Task: estimate the r²SCAN with HSE06 band edges result for PdSi on Ge(110).
Answer: electron barrier 0.711 eV and hole barrier -0.0579 eV

Q: What does DFT (r2SCAN) give for Sc6Ir5Al (Immm, orthorhombic)?
A: The absorption of a small sphere in water (400 to 700 nm) is 21 μm²/μm³ and the absorption of a small sphere in water (700 to 1350 nm) is 3.9 μm²/μm³.

Task: estimate the DFT (r2SCAN) result for RuVO4 (P21).
Answer: volume 10.0 Å³ per atom

Task: estimate the DFT (PBEsol) result for MgGe2HgTe4 (P2/m, monoclinic).
Answer: density of states within about 0.2 eV of the Fermi level 0.273 states/eV per atom, shear modulus (Hill average) 22.72 GPa, Young's modulus (Hill average) 59.86 GPa, Poisson's ratio (Hill average) 0.317, longitudinal speed of sound in a polycrystal 3.487 km/s and transverse speed of sound in a polycrystal 1.804 km/s